DFT results

Mg₃Hf₂ZrPd₆ (space group Immm, No. 71) by HISS -> conventional cell volume 410.9 Å³, number of atoms in the cell 24
InAl₂N₃ (space group P3m1, No. 156) by LDA -> unit cell volume 70.83 Å³, number of atoms in the cell 6
FeNiAl₂ (space group Fm3̄m, No. 225) by r2SCAN -> unit cell volume (Z = 4) 189.4 Å³, volume per atom 11.84 Å³
CuIn2Sb2 (space group P21/c) by PET-OMAD-S (machine-learned potential) -> volume of the unit cell 234.5 Å³, number of formula units Z 2
Pt₂HfO₆ (space group Pnnm, No. 58) by r2SCAN -> unit cell volume 204.7 Å³, number of atoms in the cell 18
Pt₂Ga (space group Pnma, No. 62) by r2SCAN -> unit cell volume 178.7 Å³, number of atoms in the cell 12
YMn₂GeSi (space group I4mm, No. 107) by rMS-RPBEl -> volume of the conventional unit cell (Z = 2) 162.1 Å³
La₂Au₃Ga₅ (space group Ibam, No. 72) by r2SCAN -> cell volume (40 atoms) 822.8 Å³, volume per atom 20.57 Å³
YCu (space group Pm-3m) by r2SCAN -> volume of the conventional unit cell (2 atoms) 41.52 Å³, volume per atom 20.76 Å³
Fe₂PtAl₃ (space group P4/mmm, No. 123) by PBEsol -> conventional cell volume 73.77 Å³, number of formula units Z 1
SnSi₂GeO₈ (space group P1̄, No. 2) by SevenNet-0 (machine-learned potential) -> cell volume V 113.8 Å³, number of formula units Z 1
C6H10ClNPbS2 (space group P-1) by rVV10 (remark: doubtful: it relaxed to a cell whose proportions differ from the given one's by over 8%) -> unit-cell volume (42 atoms) 489.4 Å³
LiTaRuSi (space group F-43m) by SCAN -> volume of the unit cell (Z = 4) 213.3 Å³
MnSe (space group Cmc2₁, No. 36) by PBEsol -> unit cell volume 184.6 Å³, number of atoms in the cell 8
CsIF (space group I4/mmm, No. 139) by SG4 -> cell volume V 410.4 Å³, number of atoms in the cell 12
RuPd₄Zn₅ (space group P4/mmm, No. 123) by PET-MAD-S 1.6 (machine-learned potential) -> unit cell volume 138.0 Å³, number of formula units Z 1